When CuAl$_2$ (110)/InAs (110) is calculated with r2SCAN+rVV10 (remark: this method failed a lab check: work of separation), the W$_{sep}$ is 1.13 J m-2.
We ran r2SCAN+U+rVV10 on the (010) surface of In2CrTiF8 [P-1] (ending in half a plane of In over 2 F) and found that its vertical relaxation of surface indium (negative towards the centre of the slab) is -0.33 angstrom.
When SnGaZnSb$_3$ [#44] is calculated with r2SCAN+rVV10, the lightness in the CIE L*a*b* color space is 70, the color coordinate a* is 1, the CIELAB b* is -4 and the metric chroma C*$_{ab}$ is 5.
When ScLa$_3$O$_6$ [#148] is calculated with DFT (r2SCAN), the E_above_hull is 44 meV per atom, the energy of cohesion is 7.00 eV/atom and the density is 5.61 g/cm3.
We ran r2SCAN+rVV10 on Bi$_2$Eu$_2$Ba$_2$O [#139] and found that its net spin moment is 2.00 μB/atom.
We ran r2SCAN+rVV10 shifted to the HSE06 gap on PbCsPS$_4$ [#62] and found that its optical absorption edge at 1 μm⁻¹ (direct transitions only) is 3.36 eV, its theoretical onset–gap separation (E$_{onset}$ − E$_{gap}$) is 0.16 eV, its optical absorption edge at 10 μm⁻¹ (direct transitions only) is 3.86 eV, its α at 589 nm (direct transitions only) is 0.00 per μm and its η$_{max}$ of an ideal 0.5 μm thick solar cell (direct transitions only) is 1.8 %.
When Fe$_2$Y$_7$Se$_2$ [#44] is calculated with DFT (r2SCAN), the density of electronic states at ε$_F$ is 0.42 per eV per atom.
We ran r2SCAN with HSE06 band edges on N$_{S}$ in SnMgAg$_2$S$_4$ [#82] and found that its unpaired electron count at charge 0 is 1 and its unpaired electron count at charge -1 is 0.00.